Computed values

Calculations on Ta₂Co₃Al in P4/mmm with PET-OMat-S (machine-learned potential) yield a cell volume of 79.88 Å³ and a number of atoms in the cell of 6. With HSE06 hybrid DFT, we obtain for Ag₄RhCu in I422 a volume of the conventional unit cell of 204.0 Å³ and a number of atoms in the cell of 12. With DFT (PBEsol), we obtain for BaTl₂Se₂O₈ in R3̄m a volume of the conventional unit cell (hexagonal axes, 39 atoms) of 652.5 Å³. With r²SCAN+U, we obtain for Rb3NpF6 in P21/c a unit-cell volume (Z = 2) of 442.0 Å³.